Q: What does r2SCAN+rVV10 give for the (111) face of cesium cobaltinitrite (Cs₃Co(NO₂)₆) (Fm3̄, #202) (remark: about 1.6 eV more on a face of like energy)?
A: The surface semi-local DFT electron affinity (EA) is 2.28 eV and the surface semi-local DFT ionization potential (IP) is 5.42 eV.